DFT results

DFT (r2SCAN) predicts that CuNbO3 (space group C2/m, #12) has a volume of the conventional unit cell (40 atoms) of 550.4 Å³ and a volume per atom of 13.76 Å³.

DFT (r2SCAN) gives BPt3Zn (space group Cmcm, #63) a volume of the unit cell of 275.2 Å³ and a number of formula units Z of 4.

DFT (r2SCAN) predicts that MoO28Ti4V7 (space group R3, #146) has a cell volume (hexagonal axes, Z = 3) of 1904 Å³.

MACE-MPA-0 (machine-learned potential) gives AlBi2La (space group P6/mmm, #191) a cell volume of 736.2 Å³, a number of atoms in the cell of 24 and a volume per atom of 30.68 Å³.